Computed values

Calculations on RbCuUSe3 [Cmcm] with r²SCAN+rVV10 yield a volume of the conventional unit cell of 655.2 Å³ and a number of formula units Z of 4. With r²SCAN, we obtain for Sr2PtO4 [Cmmm] a volume of the conventional unit cell (14 atoms) of 237.0 Å³. Calculations on Be15B2C7 [R3m] with r²SCAN yield a volume of the conventional unit cell (hexagonal axes, Z = 3) of 486.0 Å³. Calculations on Ac2BiI [R-3m] with r²SCAN yield a volume of the conventional unit cell (hexagonal axes) of 476.0 Å³ and a number of formula units Z of 3. Calculations on MnGe2 [I4/mcm] with CHGNet 0.3.0 (machine-learned potential) yield a volume of the conventional unit cell of 174.0 Å³, a number of formula units Z of 4 and a volume per atom of 14.50 Å³. With r²SCAN+rVV10, we obtain for KRuP [P4/nmm] a volume of the conventional unit cell of 162.6 Å³, a number of formula units Z of 2 and a volume per atom of 27.10 Å³. Calculations on double perovskite Sr2TiMoO6 [Fm-3m] with r²SCAN yield a volume of the conventional unit cell of 489.0 Å³ and a number of formula units Z of 4. Calculations on ScRhPt2 [P4/mmm] with OFR2 yield a volume of the conventional unit cell (Z = 1) of 60.86 Å³. Calculations on MgZrPdAg [F-43m] with DFT-LDA yield a volume of the conventional unit cell (Z = 4) of 274.2 Å³. Calculations on NbCuNi6 [Cmmm] with HSE yield a volume of the conventional unit cell (16 atoms) of 182.5 Å³ and a volume per atom of 11.41 Å³. With r²SCAN+rVV10, we obtain for Mg2Al2Se5 [R-3m] a volume of the conventional unit cell (hexagonal axes, Z = 3) of 625.0 Å³. With PET-OMat-S (machine-learned potential), we obtain for Mg4P2Se [P4/mmm] a volume of the conventional unit cell (Z = 1) of 152.6 Å³. With vdW-DF-cx, we obtain for PtSe2 [P63/mmc] a volume of the conventional unit cell (6 atoms) of 125.3 Å³ and a volume per atom of 20.88 Å³. With HSE, we obtain for CaYPd2 [P4/mmm] a volume of the conventional unit cell of 88.78 Å³ and a number of formula units Z of 1. Calculations on Sr2OsTaO6 [C2/m] with r²SCAN yield a volume of the conventional unit cell of 253.2 Å³ and a number of atoms in the cell of 20. Calculations on fluorite-type CoSi2 [Fm-3m] with r²SCAN0 yield a volume of the conventional unit cell (Z = 4) of 146.2 Å³. Calculations on Sr2ScNbO6 [I4/m] with r²SCAN yield a volume of the conventional unit cell of 263.0 Å³ and a number of atoms in the cell of 20. With r²SCAN, we obtain for MgY3O [Pm-3m] a volume of the conventional unit cell of 113.0 Å³ and a number of atoms in the cell of 5. With HSEsol, we obtain for PbTi2O6 [C2/m] a volume of the conventional unit cell of 209.5 Å³ and a number of formula units Z of 2. With MACE-MPA-0 (machine-learned potential), we obtain for CsFeS2 [Immm] a volume of the conventional unit cell of 431.8 Å³ and a number of formula units Z of 4. Calculations on Ta6RhPd [Pm-3] with r²SCAN yield a volume of the conventional unit cell (Z = 1) of 136.6 Å³. Calculations on Ti3S5Te [P31m] with BEEF-vdW yield a volume of the conventional unit cell (Z = 1) of 202.0 Å³. With r²SCANh, we obtain for Ti9SiO20 [I-4] a volume of the conventional unit cell (Z = 2) of 660.6 Å³. With GGA-PBEsol, we obtain for YCuAl [P-62m] a volume of the conventional unit cell of 167.1 Å³ and a number of atoms in the cell of 9.